crystal  space group  method  remark  result
Y2PdCu3Ga4  P-4m2  r²SCAN  -  unit cell volume 171.1 Å³; number of formula units Z 1; volume per atom 17.11 Å³
Pb7O4(BO3)Br3  C2/c  RPBE  it relaxed far from the starting structure  unit cell volume (144 atoms) 3718 Å³